CsAu2F7 (space group C2/c) / DFT (r2SCAN) / electron band mass 3.60 m₀
SrZrSb2 (space group R-3m) / r2SCAN+rVV10 / DOS(E_F) 0.19 per eV per atom
Ba2Au2Sn3 (space group Cmcm) / DFT (r2SCAN) / ⟨V_Bader⟩(Ba) 27.8 Å3 / ⟨V_Bader⟩(Au) 28.2 Å3 / ⟨V_Bader⟩(Sn) 31.9 Å3
Ca2Au4Zn3Ga (space group P-4m2) / DFT (r2SCAN) / formation energy from the elements -0.54 eV atom⁻¹